Computed values

Formula; Space group; Theory; Remark; Result
Rb4Pa3Si4O17; C2/m; r2SCAN meta-GGA; -; "unit-cell volume 989.5 Å³; number of formula units Z 2"
Ge9C; R3m; r²SCAN+rVV10+SOC; -; cell volume V (hexagonal axes, Z = 3) 614.8 Å³
ordered In0.4Ga0.2Al0.4As; I-4m2, #119; DFT (PBEsol); -; "conventional cell volume 497.6 Å³; number of atoms in the cell 20; volume per atom 24.88 Å³"
Pd3Ag2Hg2; C2/c, #15; r2SCAN meta-GGA; -; "unit cell volume 481.8 Å³; number of formula units Z 4; volume per atom 17.21 Å³"
CaZn4S4Se; R3m, #160; vdW-DF-cx; -; unit-cell volume (hexagonal axes, Z = 3) 674.6 Å³
CdI2-type zirconium diselenide; -; vdW-DF3-opt2; -; cell volume V (Z = 1) 74.67 Å³
GdAg2; I4/mmm; r²SCAN0; -; "unit-cell volume 131.5 Å³; number of formula units Z 2"
Pd2Au3In3; P-62m; SOGGA11; -; "volume of the unit cell (Z = 1) 152.1 Å³; volume per atom 19.01 Å³"
Hf4S5Se3; Pm, #6; BEEF-vdW; -; "conventional cell volume 305.9 Å³; number of formula units Z 1"
Pd3InC; Pm-3m; HSE06 hybrid DFT; -; "conventional cell volume 71.91 Å³; number of formula units Z 1; volume per atom 14.38 Å³"
VTaSi2; Pmmm, #47; SCAN; -; "unit-cell volume 56.51 Å³; number of formula units Z 1; volume per atom 14.13 Å³"
ordered Ga0.25Al0.75N; Cm, #8; DFT (PBEsol); -; volume of the conventional unit cell (16 atoms) 171.0 Å³
ScAuAl; P-62c, #190; SG4; -; "conventional cell volume 326.1 Å³; number of formula units Z 6; volume per atom 18.12 Å³"
tungsten disulfide (WS2); P63/mmc, #194; r²SCAN+D3(BJ)-ATM; -; "unit cell volume (Z = 2) 109.2 Å³; volume per atom 18.21 Å³"
CsScCoF6; Imma, #74; PBE+U; -; "unit cell volume (36 atoms) 631.4 Å³; volume per atom 17.54 Å³"
Fe6InSi; P4/mmm; PET-OMat-S (machine-learned potential); -; "cell volume 98.79 Å³; number of formula units Z 1"
LiBiO2; P-42m, #111; r2SCAN meta-GGA; -; "conventional cell volume 232.2 Å³; number of formula units Z 4"
HfTi3O8; C2/m, #12; DFT (PBEsol); -; "volume of the conventional unit cell 260.0 Å³; number of formula units Z 2; volume per atom 10.83 Å³"
HfZr3Pt8; Immm, #71; DFT (PBEsol); -; "cell volume V 408.6 Å³; number of formula units Z 2"
CsScBiH; P3m1, #156; DFT (PBEsol); -; "cell volume V (Z = 1) 133.7 Å³; volume per atom 33.42 Å³"
MgInMoF6; Imma, #74; r²SCAN+U; -; unit cell volume (36 atoms) 605.9 Å³
CsO3Cl; Pmn21; MACE-MPA-0 (machine-learned potential); doubtful: it relaxed to a cell whose proportions differ from the given one's by over 8%; volume of the conventional unit cell (10 atoms) 227.5 Å³
Hg3ZnTe4; Amm2, #38; SOGGA11; -; "unit cell volume 585.9 Å³; number of formula units Z 2; volume per atom 36.62 Å³"
BaHf(BO3)2; R-3c, #167; r2SCAN meta-GGA; -; "unit cell volume (hexagonal axes) 781.2 Å³; number of formula units Z 6; volume per atom 13.02 Å³"